At the GGA-PBEsol level, Pt3RhCo6 (P3m1) (remark: another spin order may be lower) shows a net magnetisation per formula unit of 12.03 μ_B.
At the GGA-PBEsol level, L21 Ru2FeSi shows a net magnetic moment of 3.80 μB/formula unit.
According to r²SCAN+U+rVV10, Cu2O3 (Fdd2) has a magnetic moment of 0.00 μB per formula unit.
According to r2SCAN meta-GGA, FeIrSi (Pnma) has a total magnetic moment per formula unit of 3.02 μB.